First-principles data

rigid-ion Morse (force field) predicts that titanium dioxide(B) (remark: doubtful: it relaxed to a cell whose proportions differ from the given one's by over 8%) has a conventional cell volume of 294.1 Å³ and a number of atoms in the cell of 24. rev-vdW-DF2 gives rhombohedral RhTlF₆ in R3̄, No. 148 a unit cell volume (hexagonal axes) of 328.9 Å³ and a number of atoms in the cell of 24.